Computed values

| formula | symmetry | theory | unit cell volume [Å³] | number of formula units Z |
|---|---|---|---|---|
| C7H7ClN4 | P2_1/c | r²SCAN+rVV10 | 809.4 | 4 |